Calculated properties

Within r2SCAN+rVV10, Mg₂CrV₂O₆ (C2, #5) is found to have an atomic volume of 9.8 Å3/atom.